DFT results

When monoclinic AgZnPS$_{2}$O$_{2}$ [C2, No. 5] is calculated with r2SCAN, the volume of the unit cell (Z = 2) is 249.1 Å³. When CaAgBi [P63/mmc] is calculated with r2SCAN+rVV10, the volume of the conventional unit cell is 160.1 Å³ and the number of formula units Z is 2. When monoclinic Cu$_{8}$Hg$_{3}$WSi$_{4}$Te$_{8}$Se$_{8}$ [C2, No. 5] is calculated with r2SCAN+rVV10, the conventional cell volume is 1574 Å³ and the number of formula units Z is 2. When Sr4Bi2O [I4/mmm] is calculated with PBEsol, the unit cell volume (Z = 2) is 430.8 Å³ and the volume per atom is 30.77 Å³. When Ti3Mo [Immm] is calculated with r2SCAN, the unit cell volume is 133.2 Å³, the number of formula units Z is 2 and the volume per atom is 16.66 Å³. When CdI2 [R-3m] is calculated with r2SCAN+rVV10, the unit cell volume (hexagonal axes, 27 atoms) is 968.8 Å³. When tetragonal Pd$_{2}$Ag$_{2}$Zn [I4/mmm, No. 139] is calculated with r2SCAN, the volume of the conventional unit cell (10 atoms) is 154.3 Å³. When cubic Sr$_{4}$Ag [Pm-3m, No. 221] is calculated with MS2, the volume of the unit cell is 247.1 Å³ and the number of atoms in the cell is 5. When rhombohedral Ge$_{3}$AsTe$_{3}$ [R3m, No. 160] is calculated with rev-vdW-DF2, the unit cell volume (hexagonal axes) is 1121 Å³ and the number of formula units Z is 6. We ran PBEsol on rhombohedral ZnGePAs [R3m, No. 160] and found that its cell volume (hexagonal axes, Z = 3) is 253.5 Å³. When tetragonal Ti$_{3}$VMo$_{4}$Pd$_{4}$ [I4mm, No. 107] is calculated with PBEsol, the conventional cell volume (Z = 2) is 357.8 Å³. When monoclinic Ti$_{2}$IrSi$_{2}$ [C2/m, No. 12] is calculated with r2SCAN, the unit-cell volume is 298.4 Å³, the number of atoms in the cell is 20 and the volume per atom is 14.92 Å³. We ran r2SCAN on orthorhombic Na$_{2}$CdS$_{2}$ [Ibam, No. 72] and found that its unit-cell volume is 473.0 Å³ and its number of formula units Z is 4. When tetragonal Cs$_{2}$Na$_{2}$Mg$_{4}$Sb$_{3}$As [I4mm, No. 107] is calculated with r2SCAN, the cell volume V is 799.7 Å³ and the number of formula units Z is 2. When orthorhombic TiSiO$_{4}$ [Cmmm, No. 65] is calculated with PBEsol, the unit cell volume is 109.9 Å³ and the number of atoms in the cell is 12. When tetragonal CsPt$_{4}$SiTe$_{2}$ [P4/mmm, No. 123] is calculated with r2SCAN, the unit cell volume is 188.2 Å³ and the number of atoms in the cell is 8. When orthorhombic Cs$_{2}$AgTaS$_{4}$ [Fddd, No. 70] is calculated with PBE, the cell volume V is 2189 Å³, the number of atoms in the cell is 64 and the volume per atom is 34.20 Å³. We ran MACE-MPA-0 (machine-learned potential) on NbTi [Pm-3m] and found that its volume of the unit cell is 35.20 Å³ and its number of formula units Z is 1. We ran r2SCAN on orthorhombic RuCo$_{2}$PdSi$_{8}$ [Pmmm, No. 47] and found that its unit cell volume (Z = 1) is 165.5 Å³. We ran LDA on AlB2-type CaSi$_{2}$ and found that its unit-cell volume (Z = 1) is 57.82 Å³. We ran SCAN on rhombohedral ScBN$_{2}$ [R3m, No. 160] and found that its cell volume V (hexagonal axes, Z = 3) is 120.2 Å³. When tarapacaite (K$_{2}$CrO$_{4}$) is calculated with LAK, the volume of the conventional unit cell (28 atoms) is 455.8 Å³ and the volume per atom is 16.28 Å³. When K2V4O10(TeO3) [P1] is calculated with HSEsol, the cell volume (Z = 1) is 361.8 Å³. We ran MACE-MPA-0 (machine-learned potential) on rhombohedral BaSr$_{2}$In$_{3}$Sn$_{3}$H$_{3}$ [R3, No. 146] and found that its cell volume V (hexagonal axes, 36 atoms) is 900.4 Å³.